DFT results

compound & symmetry & case & method & result \\
\hline
hexagonal Sc$_{4}$SnC$_{2}$Se & P$\bar{6}$m2 & - & r2SCAN & G 76.1 GPa; Young's modulus of elasticity 185 GPa; Poisson's ratio 0.22; ρ 4.79 g/cm3; inverse volume compressibility 109 GPa; universal elastic anisotropy index 0.04 \\
Ta–InP(100) interface & - & - & r2SCAN & γ$_{int}$ -0.63 J/m^2 \\
tetragonal Cu$_{3}$GaTe$_{4}$ & I$\bar{4}$2m & - & PBEsol & elastic constant C$_{33}$ 72.47 GPa; elastic constant C$_{44}$ 19.31 GPa; Poisson's ratio (Hill) 0.400; longitudinal sound velocity v$_{l}$ (polycrystalline) 3.543 km s⁻¹; speed of sound (shear waves, polycrystal) 1.449 km s⁻¹; Debye temperature (elastic) 166.1 K \\
film of AlInAs$_{2}$(001) [zincblende (100)] on SnO(001) & - & - & r2SCAN+rVV10 with HSE06 band edges & E$_{v}$(AlInAs$_{2}$) - E$_{v}$(SnO) -0.20 eV; E$_{c}$(AlInAs$_{2}$) - E$_{c}$(SnO) 0.95 eV \\
hexagonal Sr$_{3}$InN$_{3}$ & P6$_{3}$/m & - & HSE06 & calculated direct gap E$_{g}$^dir 1.32 eV; calculated E$_{g}$ (with SOC) 1.17 eV \\
tetragonal BaPtSnGe$_{2}$ & I4mm & - & PBEsol & ΔH$_{f}$ -0.70 eV/atom \\
tetragonal Y$_{5}$LiIn$_{4}$ & P4/mmm & at 1 GPa & rMS-RPBEl & DOS within ~0.2 eV of E$_{F}$ 0.686 states/eV per atom \\
BaLaAgS3 & Cmcm & - & HSE06 & calculated direct gap E$_{g}$^dir 2.96 eV; calculated E$_{g}$ (with SOC) 2.66 eV \\
cubic Ca$_{3}$Rh$_{4}$Si$_{4}$ & I$\bar{4}$3m & - & r2SCAN & volume-specific absorption cross-section σ$_{abs}$/V of a small sphere in H₂O (400–700 nm) 22 μm²/μm³; volume-specific absorption cross-section σ$_{abs}$/V of a small sphere in H₂O (700–1350 nm) 7.8 μm²/μm³ \\
Sr8Ru3N8 & C2/m & 99Ru Mössbauer spectrum & r2SCAN & mean isomer shift δ with respect to metallic ruthenium 0.34 mm/s \\
CaLaRu2Sn2 & P4mm & +3% biaxial strain in the (001) plane & PBEsol & lowest q = 0 optical phonon frequency ν$_{opt}$ (minus sign if imaginary) 71.91 cm^-1 \\
orthorhombic GdThTe$_{6}$ & Amm2 & - & r2SCAN+rVV10 & sliding energy barrier 4.11 meV/Å^2 \\
tetragonal MgNiPt$_{4}$Ga$_{2}$ & P4/mmm & - & r2SCAN & bulk elastic modulus 196 GPa \\
trigonal Tl$_{3}$Fe$_{2}$PaO$_{6}$ & P$\bar{3}$m1 & - & r2SCAN+U & energy above hull (E$_{hull}$) 131 meV per atom; ρ 7.28 g/cm3; formation energy with SOC -1.813 eV/atom \\
(001)-oriented H-LaBO$_{3}$ surface & P2$_{1}$/m & terminated by 2 O over La & r2SCAN & filled surface-state position with respect to the VB maximum 0.26 eV; half the trace of the surface stress tensor (tensile positive) 1.9 N/m \\
B5 Ba3 O14 P1 Zn1 & Pmn2$_{1}$ & - & r2SCAN & elastic modulus c$_{11}$ 152 GPa; elastic modulus c$_{12}$ 47.5 GPa; elastic modulus c$_{13}$ 70.4 GPa; elastic modulus c$_{22}$ 142 GPa; elastic modulus c$_{23}$ 41.5 GPa; elastic modulus c$_{33}$ 121 GPa \\